## triclinic LiTaO3 [No. 2], 300 K
r2SCAN results
50% thermal conductivity accumulation frequency: 56 cm-1
90% thermal conductivity accumulation frequency: 153 cm-1

## triclinic FeHfF6 [No. 2]
r2SCAN+U results
max. atomic-sphere spin moment ms: 3.49 μB

## cubic Ba4C3F [No. 221]
r2SCAN-L results
formation energy from the elements: 0.1 eV per atom

## K2AgNbS4 [Fddd]
r2SCAN+rVV10 results
principal EFG component Vzz at the K site: 0.76 ×10²¹ V/m²
asymmetry parameter η of the K EFG tensor: 0.60
size of the K NMR quadrupolar coupling CQ: 1.10 MHz
highest K NQR frequency: 0.584 MHz
principal EFG component Vzz at the Ag site: -5.04 ×10²¹ V/m²
asymmetry parameter η of the Ag EFG tensor: 0.20

## Sr3Pd2Cu [Pnma]
r2SCAN results
calculated VBM–CBM gap: 0.0 eV

## monoclinic CaBi2Ta2O9 [No. 12]
r2SCAN results
ΔE_hull: 44 meV atom⁻¹
cohesive energy per atom: 6.00 eV per atom
density: 8.34 g/cc
ΔHf (incl. SOC): -2.496 eV per atom

## trigonal MgAu3In2 [No. 164]
MACE-MPA-0 (machine-learned potential) results
minimum optical phonon frequency ω_min at the Γ point (imaginary modes negative): 37.41 cm-1

## CsAgCdCl4 [P21/m]
r2SCAN+rVV10 results
principal EFG component Vzz at the Cs site: -2.46 ×10²¹ V/m²
asymmetry parameter η of the Cs EFG tensor: 0.21
size of the Cs NMR quadrupolar coupling CQ: 0.204 MHz
highest Cs NQR frequency: 0.044 MHz
principal EFG component Vzz at the Ag site: 3.94 ×10²¹ V/m²
asymmetry parameter η of the Ag EFG tensor: 0.70

## monoclinic C10H15N3O2 [No. 13]
r2SCAN+rVV10 results
C44: 2.8 GPa
C55: 12.6 GPa
C66: 2.8 GPa
C15: -6.2 GPa
C25: -5.3 GPa
C35: -0.7 GPa

## cubic K2USnO6 [No. 225]
r2SCAN results
mean K Bader volume: 17.0 Å³
mean U Bader volume: 13.9 Å³
mean Sn Bader volume: 10.0 Å³
mean O Bader volume: 14.2 Å³

## monoclinic Ni3(HNO3)2(NO3)6 [No. 14]
r2SCAN+U+rVV10 results
exfoliation energy normalised by in-plane area: 11.6 meV/Å²

## tetragonal Ba2Au4Ga3Sb [No. 115]
r2SCAN results
spectral reflectance R(λ) at 450 nm: 58 %
spectral reflectance R(λ) at 550 nm: 62 %
spectral reflectance R(λ) at 633 nm: 62 %
spectral reflectance R(λ) at 650 nm: 61 %

## rhombohedral MnGe2Te4 [No. 166], 300 K
r2SCAN+rVV10 results
remark: metallic, and in good metals electrons carry most of the heat; the lattice part leaves out scattering by electrons, so may be too high
a-axis lattice thermal conductivity of a single 100 nm grain: 3.5 W/m·K
κL along b in a single 100 nm grain: 3.5 W/m·K
lattice contribution to the thermal conductivity along c within one grain of size 100 nm: 0.45 W/m·K

## Sc2Ag3Sn3 [Pmmm]
r2SCAN results
shear modulus G: 32.3 GPa
Young's modulus (Y): 85.6 GPa
Poisson's coefficient ν: 0.32
density: 7.73 g/cc
bulk modulus −V(∂P/∂V): 81.1 GPa
universal elastic anisotropy index: 0.31

## hexagonal Cs3Mo2Cl9 [No. 194]
r2SCAN+U+rVV10 shifted to the HSE06 gap results
photon energy hν at the 1 per micron onset of direct absorption: 3.87 eV
calculated absorption threshold measured from the band-gap energy: 0.29 eV
photon energy hν at the 10 per micron onset of direct absorption: 4.41 eV
direct absorption coefficient at 589 nm: 0.00 per μm
ideal solar cell efficiency η (thickness L = 0.5 μm, direct absorption): 0.2 %

## rhombohedral LiNbF6 [No. 148], electron transport
HSE06 + spin-orbit coupling results
remark: The electrons are so heavy that they may hop rather than move in bands, which the calculation assumes
S (600 K, doping 1e+18 cm⁻³): -899 μV/K
S (600 K, doping 1e+19 cm⁻³): -701 μV/K
S (600 K, doping 1e+20 cm⁻³): -502 μV/K
S (600 K, doping 1e+21 cm⁻³): -303 μV/K

## Rb2WO4 [C2/m], interstitial Rb, in the growth that favours it most
r2SCAN with HSE06 band edges results
remark: further charges may be stable
defect formation enthalpy with the Fermi energy at midgap: 0.19 eV

## Sr2SnS4(010) (Ama2) on top of BaMgF4(010) (Cmc21)
r2SCAN+rVV10 with HSE06 band edges results
VBO (Sr2SnS4 − BaMgF4): 4.79 eV
CBO (Sr2SnS4 − BaMgF4): -1.09 eV

## Hf2SnSe6 [P-3m1], +1.5% biaxial strain in the (0001) plane, other dimensions held
MGGAC results
calculated VBM–CBM gap: 1.3 eV

## hexagonal Nb4AuSiC2 [No. 187]
PET-MAD-S 1.6 (machine-learned potential) results
cell volume per atom: 14 A^3/atom

## monoclinic CaAlSiO4F [No. 15], La_{Ca} center
r2SCAN with HSE06 band edges results
remark: further charges may be stable
unpaired electron number in the q = +1 state: 0.00
unpaired electron number in the q = 0 state: 1

## cubic MgCu2Ga [No. 225]
r2SCAN results
volume-normalized absorption cross section of a small nanosphere in water (400–700 nm): 9.4 μm²/μm³
volume-normalized absorption cross section of a small nanosphere in water (700–1350 nm): 8.9 μm²/μm³

## Sr6MnIn(BO3)6 [P-1]
r2SCAN+U results
average spin moment ms per Mn site including the moments it induces: 4 μB

## tetragonal CuAlBr4 [No. 112]
r2SCAN+rVV10 results
size of the Al NMR quadrupolar coupling CQ: 0.615 MHz
highest Al NQR frequency: 0.163 MHz
principal EFG component Vzz at the Br site: 25.6 ×10²¹ V/m²
asymmetry parameter η of the Br EFG tensor: 0.81
size of the Br NMR quadrupolar coupling CQ: 191 MHz
highest Br NQR frequency: 106 MHz

## monoclinic Sr2Ag(PO4)2 [No. 12]
HSE06 results
electronic dielectric constant: 3.06
index of refraction (n): 1.75
refractive index anisotropy (Δn): 0.290
below-gap reflectance: 0.074
electronic contribution to the polarizability: 18.8 Å³ per formula unit

## tetragonal CaRhSi3 [No. 107]
r2SCAN results
width of the hyperbolic frequency range: 0.00 eV
mean imaginary dielectric constant ε₂ due to interband transitions at wavelengths of 800 to 2500 nm: 50

## cubic Pd7As [No. 225]
r2SCAN results
number of electrons in occupied 4d states per Pd atom: 9.3
occupied Pd 4d band center relative to the Fermi level: -2.62 eV
number of electrons in occupied 4s states per As atom: 1.7
occupied As 4s band center relative to the Fermi level: -11.40 eV
number of electrons in occupied 4p states per As atom: 3.1
occupied As 4p band center relative to the Fermi level: -5.08 eV

## rhombohedral ZnIn2SnO6 [No. 146], uniaxial strain ε = +2.4% along [0001]
r2SCAN0 results
calculated direct gap Eg,dir: 4.044 eV

## tetragonal Nb2FeIr2CoAl2 [No. 115]
PBEsol results
net spin moment: 0.4 μB per atom

## orthorhombic Zr2Ir2Al [No. 71]
r2SCAN results
density of states at the Fermi energy including spin-orbit interaction: 0.69 per eV per atom
E_coh with spin-orbit coupling: 6.46 eV per atom

## tetragonal Cd6FeO8 [No. 139]
r2SCAN+U results
effective mass of conduction electrons within the a–b plane: 1.3 m0
electron effective mass along the c axis: 2.2 m0

## monoclinic ZnTeO4 [No. 13], 600 K
r2SCAN results
median heat-carrier MFP: 11 nm
median group velocity vg of the heat carriers: 3.0 km s⁻¹
median lifetime of heat-carrying phonons: 3.5 ps